DFT results

According to r²SCAN+rVV10, triclinic C₁₄H₁₃N₂O₆V [P1̄, No. 2] has a computed Eg of 1.32 eV.